DFT results

Compound & Space group & Functional & Remark & Magnetic moment [μB/formula unit] \\
\hline
GdAg$_8$Hg$_{15}$BeB$_7$Se$_{32}$ & P$\bar{4}$ & r2SCAN+rVV10 & the magnetic order is undecided & 7.00 \\
MgSnO$_2$ & Pca2$_1$ & r2SCAN+rVV10 & - & 0.00 \\
InB$_3$O$_6$ & Ibam & r2SCAN & - & 0.00 \\
NbC (columbium carbide) & R$\bar{3}$m & r2SCAN & - & 0.00 \\